{"formula": "Mg2SnSiP4", "sg": "I-4", "xc": "DFT (r2SCAN)", "rigidity modulus [GPa]": 33, "E [GPa]": 87}
{"formula": "MoTeS on BiOBr", "xc": "r2SCAN+rVV10 with HSE06 band edges", "remark": "this method failed a lab check: barrier for holes", "valence-band edge of BiOBr above that of MoTeS [eV]": -1.68}
{"formula": "RbFe₂Se₃", "sg": "Cmcm", "xc": "r2SCAN+rVV10", "root-mean-square displacement of selenium atoms along a at 298 K [Å]": 0.136, "u_rms(Se) along b at 298 K [Å]": 0.148, "rms displacement of Se along c at 298 K [Å]": 0.117}
{"formula": "CuGaTeS", "sg": "Cc", "case": "+1% biaxial strain in the (001) plane", "xc": "DFT (PBEsol)", "average volume per atom [Å³ per atom]": 22.4}